Simulation summary

Fe2CuGe [F-43m]
functional: DFT (r2SCAN)
total spin moment: 0.00 μB per formula unit

Sc$_{2}$CF$_{2}$ [P$\bar{3}$m1, #164]
functional: r2SCAN+rVV10
total spin moment: 0.00 μB per formula unit

Sr$_{3}$TaAs$_{3}$O [Pnma, #62]
functional: r2SCAN+rVV10
total spin moment: 0.00 μB per formula unit

potassium tetrahydridozincate [Pnma, #62]
functional: DFT (r2SCAN)
total spin moment: 0.00 μB per formula unit

Ni$_{2}$MnSe$_{3}$ [P$\bar{6}$m2, #187]
functional: r2SCAN+rVV10
total spin moment: 0.00 μB per formula unit

BaPtSi [P213]
functional: DFT (r2SCAN)
total spin moment: 0.00 μB per formula unit

CsSn2F5 [Imm2]
functional: r2SCAN+rVV10
total spin moment: 0.00 μB per formula unit

metaarsenious acid [Pc, #7]
functional: DFT (r2SCAN)
total spin moment: 0.00 μB per formula unit

Na$_{2}$CrF$_{4}$ [P2$_{1}$/c, #14]
functional: hybrid DFT (HSE06)
remark: the magnetic order is undecided
total spin moment: 4.00 μB per formula unit

SrCuMn$_{2}$Se$_{4}$ [Cmcm, #63]
functional: DFT (r2SCAN)
total spin moment: 9.00 μB per formula unit

PtTiO4 [Cmmm]
functional: r2SCAN+U
total spin moment: 0.00 μB per formula unit

SrInAsO [P3m1]
functional: DFT (r2SCAN)
total spin moment: 0.00 μB per formula unit

Y$_{2}$NbFeSi$_{2}$ [P$\bar{4}$m2, #115]
functional: DFT (r2SCAN)
total spin moment: 2.09 μB per formula unit

PdIn$_{2}$Te$_{4}$ [I4/m, #87]
functional: DFT (r2SCAN)
total spin moment: 0.00 μB per formula unit

Co7O2(AsO6)(AsO4) [Imma]
functional: r2SCAN+U
total spin moment: 0.00 μB per formula unit

TeSe [P1, #1]
functional: DFT (r2SCAN)
total spin moment: 0.00 μB per formula unit

Ac4CoBr5 [Immm]
functional: r2SCAN+rVV10
total spin moment: 0.00 μB per formula unit

LiTi$_{2}$Ta$_{3}$N$_{6}$ [P6$_{3}$/mcm, #193]
functional: DFT (r2SCAN)
total spin moment: 0.00 μB per formula unit

CaLaAlO$_{4}$ [I4mm, #107]
functional: hybrid DFT (HSE06)
total spin moment: 0.00 μB per formula unit

Ge$_{7}$O$_{23}$H$_{18}$ [R3, #146]
functional: HSE06+D3
total spin moment: 0.00 μB per formula unit

KTaTe$_{3}$ [Cmc2$_{1}$, #36]
functional: r2SCAN+rVV10
total spin moment: 0.00 μB per formula unit

Er$_{2}$HfS$_{5}$ [Pnma, #62]
functional: r2SCAN+rVV10
remark: 4f moments left out
total spin moment: 0.00 μB per formula unit

LiZn$_{7}$V$_{7}$O$_{24}$(SO$_{4}$) [P1, #1]
functional: r2SCANh
total spin moment: 0.00 μB per formula unit

UPt$_{2}$GaSi [I4mm, #107]
functional: DFT (r2SCAN)
total spin moment: 0.00 μB per formula unit

orthopyroxene-type manganese metagermanate
functional: r2SCANh
remark: in its own antiferromagnetic order
total spin moment: 0.00 μB per formula unit

CsK2BN2 [I4/mmm]
functional: r2SCAN+rVV10
total spin moment: 0.00 μB per formula unit

Sr$_{2}$FeSb$_{2}$O$_{8}$ [C2/m, #12]
functional: DFT (r2SCAN)
total spin moment: 0.00 μB per formula unit

SrCu$_{3}$Sn$_{4}$O$_{12}$ [Im$\bar{3}$, #204]
functional: DFT (r2SCAN)
total spin moment: 3.0 μB per formula unit

LaThS$_{2}$ [R$\bar{3}$m, #166]
functional: DFT (r2SCAN)
total spin moment: 0.00 μB per formula unit

Co$_{2}$WGa [Fm$\bar{3}$m, #225]
functional: DFT (r2SCAN)
total spin moment: 2.97 μB per formula unit

Na$_{2}$FeF$_{5}$ [C2/c, #15]
functional: DFT (r2SCAN)
total spin moment: 0.00 μB per formula unit

WRh [Pmma]
functional: DFT (r2SCAN)
total spin moment: 0.00 μB per formula unit